Calculated properties

| Crystal | Symmetry | Theory | Distance from tin to the closest atom in its first coordination shell [Å] | Largest Sn–ligand distance in the first coordination shell [Å] |
|---|---|---|---|---|
| Ni3Pd3Sn2 | P21/m | DFT (r2SCAN) | 2.561 | 3.249 |